amorphous Hf0.6In0.4O1.8 on GaN by r²SCAN with hybrid band edges (remark: a learned potential made the glass) → hole barrier from GaN into Hf0.6In0.4O1.8 1.171 eV
Co3Ga2Ge2 (Immm, orthorhombic) by r²SCAN+SOC → spin part of the magnetisation 0.19 T
TiSiO4 (I-4, tetragonal) by r2SCAN → heat of formation -3.13 eV per atom
orthorhombic Y2TiO5, point defect H_{i}, in the growth environment that most promotes this defect by r²SCAN with HSE06 band edges → formation energy in the +1 charge state with the Fermi level at the valence band maximum -2.00 eV, formation energy in the -1 charge state with the Fermi level at the valence band maximum 5.24 eV
Fe6Si2B (P-62m) by r2SCAN → calculated energy gap 0.00 eV
Li2CrNbV2O8 (C2/c, monoclinic) by r2SCAN → D_calc 4.38 g/cm3, E_compound − E_competing phases 32 meV/atom, cohesive energy of the solid 5.84 eV per atom
(0 1 0)-oriented AgTl2CrCl6 surface (C2/m, monoclinic), film 6.9 angstroms in thickness by PBEsol → net magnetic moment μ 0.30 μ_B/atom
SrZnSnSe4 (Ama2, orthorhombic) by r²SCAN+rVV10 and r²SCAN → wavenumber of the most intense Raman band 196 1/cm, area percentage of the strongest Raman peak 43, Raman efficiency of the strongest peak 5100 ×10⁻⁹ per cm per sr, total Raman efficiency S_tot 12000 ×10⁻⁹ per cm per sr, ⟨ε∞⟩ 6.13
La4Ni2GaGe4 (C2/m, monoclinic) by r2SCAN → real relative permittivity (n² − k²) at 633 nm 1.5, imaginary part of the dielectric constant at a wavelength of 633 nm 20
FeSnF6 (P-1, triclinic) by r²SCAN+U shifted to the HSE06 gap → refractive index at 589 nm for light polarized at 51° to a 1.50, n(589 nm) at 30° from the b axis 1.51, refractive index (589 nm, 35° from c) 1.51
HfNBr/phosphorene heterobilayer by HSE06 with r²SCAN's spin-orbit shift → calculated Eg(phosphorene) 1.554 eV, calculated Eg(HfNBr) 2.972 eV
ZnIn2Se2S2 (P1, triclinic), point defect V_{Zn} by HSE06 (remark: further charges may be stable) → (2+/0) transition level above the valence band 0.28 eV, (2+/0) transition level below the conduction band 1.90 eV, acceptor ionization energy (0/-) 0.96 eV, (0/-) acceptor level below the conduction band 1.23 eV, (-/2-) double acceptor level above the valence band 1.21 eV, (-/2-) double acceptor level below the conduction band 0.97 eV
Ti2MnPdSb2 (R3m, rhombohedral) by r2SCAN → ρλ figure of merit along the worst transport axis 216 ×10⁻¹⁶ Ω m²
(1 1 0)-oriented TiTaWRu surface (P4mm, tetragonal), film 17.7 angstroms in thickness by HSE06 (remark: doubtful: it includes the strain energy of another functional's geometry) → surface energy 3.18 J m-2
MnGa (Cmcm) by r2SCAN → density of states N(E) averaged over approximately EF ± 0.2 eV 0.537 states/eV per atom, average vF 5.200 10⁵ m/s, degree of spin polarisation around EF -46.81 %, maximum local spin moment 3.564 Bohr magnetons
Pm(SO4)F (Pnma, orthorhombic) by r2SCAN (remark: 4f levels left out) → energy above the convex hull 1 meV/atom, D_calc 4.34 g/cm3